r2SCAN meta-GGA gives CdGe₂ (R3̄m) a volume of the unit cell (hexagonal axes) of 202.3 Å³, a number of atoms in the cell of 9 and a volume per atom of 22.47 Å³.

r2SCAN meta-GGA predicts that Br₆Cs₂MnSr (P3̄m1) has a volume of the unit cell (Z = 1) of 385.6 Å³.

r2SCAN meta-GGA gives AcAu3 (P63/mmc) a volume of the unit cell (Z = 2) of 194.5 Å³ and a volume per atom of 24.31 Å³.

PBE+U predicts that Ag₅CoF₈ (R3̄m) has a volume of the unit cell (hexagonal axes) of 703.1 Å³, a number of atoms in the cell of 42 and a volume per atom of 16.74 Å³.

HSE06 hybrid DFT predicts that Ba₂Ga (I4/mcm) has a volume of the unit cell (12 atoms) of 536.8 Å³.

DFT (PBEsol) gives molybdenum diarsenide (Pa3̄) a volume of the unit cell (Z = 4) of 236.8 Å³.

r²SCAN+rVV10 gives Ag₃CuIn₂ (P2/m) a volume of the unit cell (6 atoms) of 105.4 Å³.

r2SCAN meta-GGA predicts that AlB₂Mn₅Nb₂ (P4/mbm) has a volume of the unit cell of 236.0 Å³ and a number of formula units Z of 2.

DFT (PBEsol) predicts that Ni₅Sn₃ (Cmmm) has a volume of the unit cell of 222.8 Å³ and a number of atoms in the cell of 16.

optB88-vdW gives wurtzite GeSi (P6₃mc) a volume of the unit cell of 87.40 Å³, a number of formula units Z of 2 and a volume per atom of 21.85 Å³.

r²SCAN+D3(BJ) gives wolframite-type scandium tantalate a volume of the unit cell (Z = 2) of 138.6 Å³.

r2SCAN meta-GGA predicts that Y3Co2Ga9 (Immm) has a volume of the unit cell of 479.9 Å³ and a number of atoms in the cell of 28.

rVV10 predicts that Ba₃O₉SnTi₂ (Cmm2) has a volume of the unit cell (Z = 2) of 414.4 Å³ and a volume per atom of 13.81 Å³.

r2SCAN meta-GGA predicts that FeTa₂ (P3̄m1) has a volume of the unit cell of 93.96 Å³ and a number of atoms in the cell of 6.

r2SCAN meta-GGA predicts that Cs₆O (Fd3̄m) has a volume of the unit cell of 5757 Å³, a number of atoms in the cell of 56 and a volume per atom of 102.8 Å³.

r2SCAN meta-GGA gives Ge₂Rh₂Y (I4/mmm) a volume of the unit cell (Z = 2) of 174.1 Å³.